According to rev-vdW-DF2, greenockite (cadmium sulfide) has a cell volume V of 101.7 Å³, a number of formula units Z of 2 and a volume per atom of 25.42 Å³. According to HSE06, Sn$_3$GeO$_8$ in Immm, orthorhombic has a unit cell volume of 271.8 Å³, a number of formula units Z of 2 and a volume per atom of 11.32 Å³. According to r2SCAN+rVV10, Hg$_3$Ni$_6$V$_2$Ta in Cmmm, orthorhombic has a cell volume V of 332.3 Å³ and a number of formula units Z of 2. According to PBEsol, Mg2GeZnS4 in P4mm has a unit-cell volume (Z = 1) of 139.6 Å³. At the r2SCAN level, Zn$_2$CaSrCl$_8$ in I$\bar{4}$, tetragonal shows a unit cell volume of 585.4 Å³ and a number of formula units Z of 2. According to Stillinger-Weber (force field), CdHg2Se2Te in Cmc21 has a conventional cell volume of 716.4 Å³, a number of formula units Z of 4 and a volume per atom of 29.85 Å³. According to PBEsol, alpha-NaS in P-62m has a unit-cell volume of 264.6 Å³ and a number of atoms in the cell of 12. At the r2SCAN level, SnGe5C2 in Cmm2 shows a volume of the conventional unit cell of 289.8 Å³, a number of formula units Z of 2 and a volume per atom of 18.11 Å³. According to SevenNet-l3i5 (machine-learned potential), HgTlN3O6 in R3 has a cell volume V (hexagonal axes, 33 atoms) of 534.5 Å³ and a volume per atom of 16.20 Å³. According to PET-MAD-S 1.6 (machine-learned potential), Hf$_2$As$_2$Se in P$\bar{3}$m1, trigonal has a unit cell volume (Z = 1) of 114.0 Å³. According to SevenNet-l3i5 (machine-learned potential), Co$_2$RuLa in R3m, rhombohedral has a volume of the unit cell (hexagonal axes, 12 atoms) of 220.2 Å³ and a volume per atom of 18.35 Å³. At the r2SCAN+D3(BJ) level, C18H10F2N2Se4 in P-1 shows a unit cell volume of 407.4 Å³ and a number of formula units Z of 1. At the r2SCAN+rVV10 level, Na$_2$RbCsBr$_4$ in P2/m, monoclinic shows a unit-cell volume of 269.4 Å³ and a number of formula units Z of 1. At the HSE06 level, Mo$_6$W in R$\bar{3}$m, rhombohedral shows a unit cell volume (hexagonal axes, 21 atoms) of 324.7 Å³ and a volume per atom of 15.46 Å³. According to PBEsol, BaCaAl4O8 in Pm, #6 has a cell volume V (14 atoms) of 157.5 Å³. At the PET-OMat-S (machine-learned potential) level, Ni$_6$Pt$_5$V in Immm, orthorhombic shows a conventional cell volume of 312.7 Å³ and a number of atoms in the cell of 24. At the r2SCAN level, Na3MgNbO5 in P-1 shows a unit-cell volume (20 atoms) of 226.2 Å³. At the r2SCAN+rVV10 level, Co$_6$Hf$_3$B$_3$SiGe$_2$ in Fmm2, orthorhombic shows a unit cell volume (Z = 4) of 705.0 Å³. According to PBEsol, sodium azide (NaN$_3$) in I4/mcm, tetragonal has a unit cell volume (16 atoms) of 199.8 Å³. According to r2SCAN, SnRh$_4$Sb$_{12}$ in Im$\bar{3}$, cubic has a volume of the unit cell (34 atoms) of 823.1 Å³. At the HSE06 level, MgCa$_2$BaSi$_2$O$_8$ in P$\bar{3}$, trigonal shows a conventional cell volume (Z = 1) of 173.9 Å³. According to r2SCAN, Mg$_5$PbSe$_4$Te$_2$ in P3m1, trigonal has a unit-cell volume of 366.8 Å³ and a number of formula units Z of 1. At the LDA level, Hg$_2$SiGeSe$_2$ in Pc, monoclinic shows a unit cell volume of 265.4 Å³, a number of atoms in the cell of 12 and a volume per atom of 22.11 Å³. At the r2SCAN level, Sc6ZrIn5 in Immm shows a cell volume V (24 atoms) of 543.8 Å³. At the EAM (force field) level, Cu$_2$PdPt$_8$ in C2/m, monoclinic shows a unit cell volume of 312.6 Å³ and a number of atoms in the cell of 22. At the PBEsol level, PdIrNi2Ge2 in P-6m2 shows a cell volume V of 79.26 Å³, a number of formula units Z of 1 and a volume per atom of 13.21 Å³. At the PET-OMAD-S (machine-learned potential) level, zirconium silicon sulfide (ZrSiS) in P4/nmm, tetragonal shows a unit cell volume of 99.38 Å³ and a number of atoms in the cell of 6. At the PET-MAD-S 1.6 (machine-learned potential) level, thallium chloride (TlCl) in Fm$\bar{3}$m, cubic shows a volume of the conventional unit cell of 266.8 Å³ and a number of atoms in the cell of 8. At the LDA level, Cd2Mg2S3Te in Pmmm shows a cell volume V (8 atoms) of 163.3 Å³ and a volume per atom of 20.41 Å³. According to MS2, TiNbP2 in P-3m1 has a unit cell volume of 62.94 Å³ and a number of formula units Z of 1. According to PBEsol, LaMgZn in P-62m has a cell volume (Z = 3) of 217.9 Å³. According to HISS+SOC, NbTaHf$_2$Ge$_2$ in P$\bar{4}$m2, tetragonal has a conventional cell volume (6 atoms) of 108.4 Å³ and a volume per atom of 18.07 Å³.